Calculated properties

Zn₂AlIn (P4/mmm)
functional: r2SCAN meta-GGA
cell volume: 70.65 Å³
number of formula units Z: 1
volume per atom: 17.66 Å³